| formula | space group | case | method | result |
|---|---|---|---|---|
| Mg<sub>2</sub>Au<sub>4</sub>ZnSn | R-3m, #166 | - | r2SCAN | per-atom electron population of the occupied Au(5d) states 9.8; occupied Au 5d band centre relative to E<sub>F</sub> -5.10 eV; per-atom electron population of the occupied Zn(3d) states 10; occupied Zn 3d band centre relative to E<sub>F</sub> -7.82 eV; per-atom electron population of the occupied Sn(5s) states 1.7; occupied Sn 5s band centre relative to E<sub>F</sub> -7.52 eV |
| cubic TmH<sub>2</sub> | - | wavelength: 555, thickness: 200 | PBEsol, for the best-conducting or the mean polarisation | ħω_p of the lowest plasmon (most conductive polarisation or polarisation average) 1.67 eV; interband onset energy (interband ε₂ = 1, best-conducting or average polarisation) 2.17 eV |